With r2SCAN, we obtain for Ca2Rh3Cu in R-3m a rhodium 4d occupation number per atom of 8.6, a DOS-weighted average of E − E_F over occupied Rh 4d states of -2.24 eV, a copper 3d occupation number per atom of 9.7 and a DOS-weighted average of E − E_F over occupied Cu 3d states of -3.01 eV.

Calculations on Sr5Mg4In4 in I4/m, No. 87 with r2SCAN yield an indium 5s occupation number per atom of 1.7, a DOS-weighted average of E − E_F over occupied In 5s states of -5.28 eV, an indium 5p occupation number per atom of 3.6 and a DOS-weighted average of E − E_F over occupied In 5p states of -1.27 eV.

With r2SCAN, we obtain for Y2MgNi in P4/mmm, No. 123 an yttrium 4d occupation number per atom of 2.3, a DOS-weighted average of E − E_F over occupied Y 4d states of -1.75 eV, a nickel 3d occupation number per atom of 8.9 and a DOS-weighted average of E − E_F over occupied Ni 3d states of -1.86 eV.

Calculations on Zr2ON2 in P1, No. 1 with r2SCAN yield a zirconium 4d occupation number per atom of 1.9, a DOS-weighted average of E − E_VBM over occupied Zr 4d states of -3.22 eV, an oxygen 2p occupation number per atom of 4.9, a DOS-weighted average of E − E_VBM over occupied O 2p states of -4.02 eV, a nitrogen 2p occupation number per atom of 4.2 and a DOS-weighted average of E − E_VBM over occupied N 2p states of -2.12 eV.

With r²SCAN+U, we obtain for SrNp2F11 in Ibam, No. 72 a neptunium 6d occupation number per atom of 1.2, a DOS-weighted average of E − E_F over occupied Np 6d states of -4.98 eV, a neptunium 5f occupation number per atom of 3.4, a DOS-weighted average of E − E_F over occupied Np 5f states of -2.08 eV, a fluorine 2p occupation number per atom of 5.5 and a DOS-weighted average of E − E_F over occupied F 2p states of -4.01 eV.

Calculations on Cs4PaU3O12 in Im-3m, No. 229 with r²SCAN+U yield a cesium 5p occupation number per atom of 5.9, a DOS-weighted average of E − E_VBM over occupied Cs 5p states of -6.69 eV, a protactinium 6d occupation number per atom of 1.6, a DOS-weighted average of E − E_VBM over occupied Pa 6d states of -3.50 eV, a protactinium 5f occupation number per atom of 1.5 and a DOS-weighted average of E − E_VBM over occupied Pa 5f states of -2.21 eV.

Calculations on C10H12Br8MnN6 in P-1 with r²SCAN+rVV10 yield a hydrogen 1s occupation number per atom of 0.5, a DOS-weighted average of E − E_VBM over occupied H 1s states of -8.06 eV, a bromine 4p occupation number per atom of 5.3 and a DOS-weighted average of E − E_VBM over occupied Br 4p states of -2.45 eV.

With r2SCAN, we obtain for Ta6InSb in Pm-3 a tantalum 5d occupation number per atom of 4.1, a DOS-weighted average of E − E_F over occupied Ta 5d states of -1.88 eV, an indium 5s occupation number per atom of 1.0, a DOS-weighted average of E − E_F over occupied In 5s states of -6.87 eV, an indium 5p occupation number per atom of 2.6 and a DOS-weighted average of E − E_F over occupied In 5p states of -2.89 eV.

With r2SCAN, we obtain for Y2HfRh3 in P-3m1, No. 164 an yttrium 4d occupation number per atom of 2.1, a DOS-weighted average of E − E_F over occupied Y 4d states of -2.87 eV, a hafnium 5d occupation number per atom of 2.7, a DOS-weighted average of E − E_F over occupied Hf 5d states of -2.84 eV, a rhodium 4d occupation number per atom of 8.4 and a DOS-weighted average of E − E_F over occupied Rh 4d states of -2.81 eV.

With r²SCAN+rVV10, we obtain for C18H12CrN3O2 in P-1, No. 2 a nitrogen 2p occupation number per atom of 3.4, a DOS-weighted average of E − E_VBM over occupied N 2p states of -4.38 eV, a hydrogen 1s occupation number per atom of 0.7, a DOS-weighted average of E − E_VBM over occupied H 1s states of -6.42 eV, a chromium 3d occupation number per atom of 4.2 and a DOS-weighted average of E − E_VBM over occupied Cr 3d states of -2.91 eV.

Calculations on SrPdGaAl in R3m with r2SCAN yield a palladium 4d occupation number per atom of 9.3, a DOS-weighted average of E − E_F over occupied Pd 4d states of -3.54 eV, a gallium 4s occupation number per atom of 1.2, a DOS-weighted average of E − E_F over occupied Ga 4s states of -6.40 eV, a gallium 4p occupation number per atom of 2.5 and a DOS-weighted average of E − E_F over occupied Ga 4p states of -2.52 eV.

With r2SCAN, we obtain for CuAgAu4Zn2 in R-3m, No. 166 a copper 3d occupation number per atom of 9.8, a DOS-weighted average of E − E_F over occupied Cu 3d states of -2.57 eV, a silver 4d occupation number per atom of 9.9, a DOS-weighted average of E − E_F over occupied Ag 4d states of -4.88 eV, a gold 5d occupation number per atom of 9.8 and a DOS-weighted average of E − E_F over occupied Au 5d states of -4.80 eV.

With r2SCAN, we obtain for Mo2Rh9Cu in P4/mmm, No. 123 a molybdenum 4d occupation number per atom of 5.0, a DOS-weighted average of E − E_F over occupied Mo 4d states of -3.45 eV, a rhodium 4d occupation number per atom of 8.2, a DOS-weighted average of E − E_F over occupied Rh 4d states of -3.11 eV, a copper 3d occupation number per atom of 9.7 and a DOS-weighted average of E − E_F over occupied Cu 3d states of -2.58 eV.

With r2SCAN, we obtain for VNiRuPt in Pmmm, No. 47 a platinum 5d occupation number per atom of 8.9 and a DOS-weighted average of E − E_F over occupied Pt 5d states of -4.33 eV.

With r2SCAN, we obtain for Cr4SnGeC2 in P-6m2, No. 187 a germanium 4s occupation number per atom of 1.5, a DOS-weighted average of E − E_F over occupied Ge 4s states of -8.87 eV, a germanium 4p occupation number per atom of 2.8, a DOS-weighted average of E − E_F over occupied Ge 4p states of -3.47 eV, a carbon 2p occupation number per atom of 3.4 and a DOS-weighted average of E − E_F over occupied C 2p states of -4.50 eV.

With r2SCAN, we obtain for TlAg3S2 in Pbcn, No. 60 a thallium 6s occupation number per atom of 1.9, a DOS-weighted average of E − E_VBM over occupied Tl 6s states of -4.93 eV, a thallium 6p occupation number per atom of 1.1, a silver 4d occupation number per atom of 9.8, a DOS-weighted average of E − E_VBM over occupied Ag 4d states of -3.68 eV and a sulfur 3p occupation number per atom of 4.9.

Calculations on gold(I) iodide (AuI) in P42/ncm, No. 138 with r²SCAN+rVV10 yield a gold 5d occupation number per atom of 9.7, a DOS-weighted average of E − E_VBM over occupied Au 5d states of -3.54 eV, an iodine 5p occupation number per atom of 5.2 and a DOS-weighted average of E − E_VBM over occupied I 5p states of -3.01 eV.

With r²SCAN+rVV10, we obtain for C3H6BrLiN2 in P21/c, No. 14 a bromine 4p occupation number per atom of 5.8 and a DOS-weighted average of E − E_VBM over occupied Br 4p states of -0.89 eV.

With r2SCAN, we obtain for Ba5PdAg2O in Cmc21 an oxygen 2p occupation number per atom of 5.3 and a DOS-weighted average of E − E_F over occupied O 2p states of -3.67 eV.

Calculations on Pd2Au3In in Fddd, No. 70 with r2SCAN yield an indium 5p occupation number per atom of 2.2 and a DOS-weighted average of E − E_F over occupied In 5p states of -4.00 eV.

Calculations on Tl3Bi3ZrTe8 in R-3m, No. 166 with r²SCAN+rVV10 yield a zirconium 4d occupation number per atom of 2.7, a DOS-weighted average of E − E_VBM over occupied Zr 4d states of -2.32 eV, a tellurium 5s occupation number per atom of 1.8, a DOS-weighted average of E − E_VBM over occupied Te 5s states of -10.70 eV, a tellurium 5p occupation number per atom of 4.4 and a DOS-weighted average of E − E_VBM over occupied Te 5p states of -2.17 eV.

With r2SCAN, we obtain for Sc4Zr2In3N3 in C2/c, No. 15 a scandium 3d occupation number per atom of 1.7, a DOS-weighted average of E − E_F over occupied Sc 3d states of -2.20 eV, a zirconium 4d occupation number per atom of 2.7, a DOS-weighted average of E − E_F over occupied Zr 4d states of -2.42 eV, an indium 5s occupation number per atom of 1.2 and a DOS-weighted average of E − E_F over occupied In 5s states of -5.23 eV.

Calculations on LiInSiF6 in P312, No. 149 with r2SCAN yield an indium 5s occupation number per atom of 1.9, a DOS-weighted average of E − E_VBM over occupied In 5s states of -0.74 eV, an indium 5p occupation number per atom of 0.3, a DOS-weighted average of E − E_VBM over occupied In 5p states of -4.75 eV, a silicon 3p occupation number per atom of 0.7 and a DOS-weighted average of E − E_VBM over occupied Si 3p states of -6.56 eV.

Calculations on Y8P3Se4S in R-3m with r2SCAN yield an yttrium 4d occupation number per atom of 2.1, a phosphorus 3p occupation number per atom of 3.9, a DOS-weighted average of E − E_F over occupied P 3p states of -3.53 eV, a selenium 4p occupation number per atom of 4.7, a DOS-weighted average of E − E_F over occupied Se 4p states of -4.76 eV and a sulfur 3p occupation number per atom of 4.7.